According to HSE06 with independent particles, at long wavelengths, S2Zn [Pa-3] (wavelength: 193) has a HSE06 independent-particle refractive index in the long-wavelength limit of 2.57 and a zero-frequency IPA birefringence from the HSE06 band structure of 0.000. At the HSE06 with independent particles, at long wavelengths level, La2O5S2Zr2 [I4/mmm] (wavelength: 589) shows a HSE06 independent-particle refractive index in the long-wavelength limit of 2.14 and a zero-frequency IPA birefringence from the HSE06 band structure of 0.005.